compound, method, conduction-band edge of the top layer above that of the bottom layer [eV]
ZrNI on SbI3, r²SCAN+rVV10 with HSE06 band edges, -0.178
bilayer with ZrS3 on top of WS2, r²SCAN+rVV10 with HSE06 band edges, -0.764